Task: estimate the r2SCAN meta-GGA result for orthorhombic Pd5InAl2 (space group #65).
Answer: unit-cell volume (16 atoms) 243.4 Å³

Task: estimate the PET-OMat-S (machine-learned potential) result for TiPt7 (space group P-6m2).
Answer: volume of the unit cell 124.8 Å³ and number of atoms in the cell 8

Q: What does r²SCAN+rVV10 give for monoclinic LiCaAlN2 (space group #14)?
A: The volume of the unit cell is 226.0 Å³, the number of atoms in the cell is 20 and the volume per atom is 11.30 Å³.

Q: What does r2SCAN meta-GGA give for rhombohedral Au2Al2C3 (space group #160)?
A: The cell volume V (hexagonal axes, 21 atoms) is 281.1 Å³.

Q: What does DFT (PBEsol) give for rhombohedral In5GaN6 (space group #146)?
A: The unit cell volume (hexagonal axes, 36 atoms) is 530.3 Å³.

Task: estimate the r2SCAN meta-GGA result for 2H-LiTaS2.
Answer: cell volume 125.9 Å³ and number of formula units Z 2

Task: estimate the vdW-DF3-opt1 result for rhombohedral Rh (rhodium) (space group #166).
Answer: unit cell volume (hexagonal axes, 9 atoms) 123.7 Å³

Task: estimate the DFT-LDA result for orthorhombic Sr2SnSe5 (space group #18).
Answer: unit cell volume 1618 Å³, number of formula units Z 8 and volume per atom 25.28 Å³

Q: What does r²SCAN+rVV10 give for triclinic C17H17BrO3 (space group #2)?
A: The unit-cell volume is 703.0 Å³ and the number of atoms in the cell is 76.

Task: estimate the PBE0 result for Sr16Hf7WO32 (space group P2/m).
Answer: cell volume V 846.7 Å³, number of atoms in the cell 56 and volume per atom 15.12 Å³

Task: estimate the vdW-DF-C09 result for orthorhombic ScLa2Al2 (space group #65).
Answer: volume of the unit cell (10 atoms) 262.5 Å³

Task: estimate the rVV10 result for daubréelite (iron chromium sulfide).
Answer: conventional cell volume 984.5 Å³, number of formula units Z 8 and volume per atom 17.58 Å³

Task: estimate the HSE06 hybrid DFT result for orthorhombic PrVO3.
Answer: volume of the unit cell (Z = 4) 239.0 Å³

Task: estimate the r2SCAN meta-GGA result for cubic perovskite cesium magnesium fluoride.
Answer: unit cell volume 73.76 Å³ and number of formula units Z 1

Task: estimate the r²SCAN+rVV10 result for tetragonal HgSnBi2 (space group #122).
Answer: volume of the unit cell 604.2 Å³ and number of formula units Z 4

Q: What does BEEF-vdW give for cubic Y3InO (space group #221)?
A: The volume of the conventional unit cell (Z = 1) is 110.5 Å³.